DFT results

Q: What does DFT (r2SCAN) give for Mg4Rh7As6 [#229]?
A: The permittivity at 633 nm (ε2) is 27.

Task: estimate the r2SCAN + SOC result for CaBiO3 [#14] (remark: The undoped crystal's own electrons and holes change the coefficient by 10 μV/K or more up to 10¹⁹ per cm³ at 900 K, and the second set's often at heavier doping and lower temperature too. Those values hang on the gap, and on giving electrons and holes the same relaxation time. r2SCAN usually makes a gap too narrow. HSE06 gives these bands a gap of 1.44 eV).
Answer: undoped conductivity over relaxation time (best conducting, 600 K) 0.0016 ×10¹⁸ per Ω m s, undoped conductivity over relaxation time (best conducting, 900 K) 0.056 ×10¹⁸ per Ω m s, undoped conductivity over relaxation time (second, 600 K) 0.0014 ×10¹⁸ per Ω m s, undoped conductivity over relaxation time (second, 900 K) 0.048 ×10¹⁸ per Ω m s, undoped conductivity over relaxation time (third, 600 K) 0.00041 ×10¹⁸ per Ω m s and undoped conductivity over relaxation time (third, 900 K) 0.014 ×10¹⁸ per Ω m s

Task: estimate the DFT (r2SCAN) result for Sc2HfRh3Si3 [#38].
Answer: states at the Fermi level 0.47 per eV per atom

Task: estimate the r2SCAN+rVV10 result for ordered GeSe0.75S0.25 [#2] (calculated at 600 K).
Answer: cubic forces at classical thermal displacements percent of harmonic 27, four phonon percent of heat carrying phonons scattering 16 and tunnelling percent of conductivity 9